Computed values

[PET-OMat-S (machine-learned potential)] C54 titanium disilicide (space group No. 70): conventional cell volume = 339.3 Å³, number of atoms in the cell = 24
[DFT (PBEsol)] MgHg2ZnS4 (space group No. 156): conventional cell volume = 370.2 Å³, number of atoms in the cell = 16, volume per atom = 23.14 Å³
[r2SCAN meta-GGA] BaIn2Ge6As2 (space group P63/mmc): conventional cell volume = 573.1 Å³, number of atoms in the cell = 22
[r2SCAN meta-GGA] Pb4CdSTe4 (space group No. 160): conventional cell volume (hexagonal axes) = 950.5 Å³, number of formula units Z = 3
[AFQMC] MgTiO3 (space group Pm-3m): conventional cell volume (5 atoms) = 55.01 Å³, volume per atom = 11.00 Å³
[rVV10] Tl4SSe (space group No. 12): conventional cell volume (12 atoms) = 387.4 Å³
[DFT (PBEsol)] MgCdZn2Se4 (space group R3m): conventional cell volume (hexagonal axes) = 592.7 Å³, number of atoms in the cell = 24
[r2SCAN meta-GGA] SrBeAsH (space group P4/nmm): conventional cell volume (Z = 2) = 136.2 Å³
[r2SCAN meta-GGA] Cs2NaIrF6 (space group Fm-3m): conventional cell volume = 669.6 Å³, number of atoms in the cell = 40
[revPBE+D3] sodium octaborate (space group No. 14): conventional cell volume (Z = 4) = 985.3 Å³
[HSE06+D3] BeSe (space group P-3m1): conventional cell volume (Z = 2) = 73.59 Å³, volume per atom = 18.40 Å³
[DFT-LDA] B1 rubidium hydride: conventional cell volume = 195.5 Å³, number of formula units Z = 4
[HISS] Ga4P2BiSb (space group P-4m2): conventional cell volume = 195.8 Å³, number of atoms in the cell = 8
[SevenNet-l3i5 (machine-learned potential)] HfZn (space group No. 221): conventional cell volume (Z = 1) = 36.04 Å³, volume per atom = 18.02 Å³
[MS2] CsRbO (space group No. 216): conventional cell volume = 338.6 Å³, number of atoms in the cell = 12
[DFT (PBEsol)] Mn2SeTe (space group P3m1) (remark: not the ground state): conventional cell volume (4 atoms) = 109.5 Å³
[rev-vdW-DF2] BiTe (space group Fm-3m): conventional cell volume = 269.8 Å³, number of atoms in the cell = 8
[r2SCAN meta-GGA] NaLi2MgF5 (space group No. 63): conventional cell volume = 361.4 Å³, number of formula units Z = 4, volume per atom = 10.04 Å³
[r2SCAN meta-GGA] Zr12Zn3In (space group No. 123): conventional cell volume (Z = 1) = 334.9 Å³
[r2SCAN meta-GGA] Li6Zr2O7 (space group No. 15): conventional cell volume = 625.2 Å³, number of formula units Z = 4
[r2SCAN+rVV10] litharge (plumbous oxide): conventional cell volume (4 atoms) = 79.32 Å³
[r2SCAN meta-GGA] marcasite-type RuP2 (space group Pnnm): conventional cell volume (6 atoms) = 87.33 Å³
[r2SCAN+SOC] Y2HfTi3Ir4 (space group No. 21): conventional cell volume (20 atoms) = 395.6 Å³
[SevenNet-l3i5+D3(BJ) (machine-learned potential)] Sr2HfSnO6 (space group No. 124): conventional cell volume = 271.9 Å³, number of atoms in the cell = 20, volume per atom = 13.60 Å³
[optB88-vdW] AgCuIn2Bi2 (space group No. 22): conventional cell volume (24 atoms) = 586.1 Å³
[DFT-LDA] Ta2Co2Al (space group No. 127): conventional cell volume = 137.0 Å³, number of atoms in the cell = 10
[vdW-DF2] KGaSnSe4 (space group No. 23): conventional cell volume = 481.6 Å³, number of atoms in the cell = 14
[DFT (PBE)] SiSn (space group No. 166): conventional cell volume (hexagonal axes) = 333.1 Å³, number of formula units Z = 6
[optB88-vdW] SnAsBr (space group P-3m1): conventional cell volume = 195.8 Å³, number of formula units Z = 2, volume per atom = 32.64 Å³
[r2SCAN+rVV10] Tl2CdSe4 (space group No. 82): conventional cell volume (Z = 2) = 409.9 Å³
[DFT (PBEsol)] MoRu3Ni2 (space group No. 38): conventional cell volume = 153.2 Å³, number of atoms in the cell = 12, volume per atom = 12.77 Å³
[SevenNet-0 (machine-learned potential)] HfNb3O8 (space group No. 21): conventional cell volume (24 atoms) = 325.2 Å³